With GGA-PBE, we obtain for MnZn2Te3 (Imm2) (remark: not the ground state) a cell volume of 363.0 Å³ and a number of formula units Z of 2. With r²SCAN, we obtain for Ba₂Pd₃PtTl₂In₂ (Pm) a cell volume of 252.7 Å³ and a number of atoms in the cell of 10. Calculations on Sr₂ZrTiO₆ (strontium zirconium titanium oxide) (Pmm2) with MACE-MPA-0 (machine-learned potential) yield a cell volume of 138.0 Å³, a number of formula units Z of 1 and a volume per atom of 13.80 Å³. With r²SCAN, we obtain for Ti₂TaNbCo₄Al₄ (Cm) a cell volume of 330.6 Å³ and a number of atoms in the cell of 24.